Computed values

Within PBE, ZrAu₂Zn in Fm3̄m is found to have a conventional cell volume (16 atoms) of 290.9 Å³.
Within r²SCAN, Lu₅Pb₃ in P6₃/mcm is found to have a unit-cell volume (16 atoms) of 435.2 Å³ and a volume per atom of 27.20 Å³.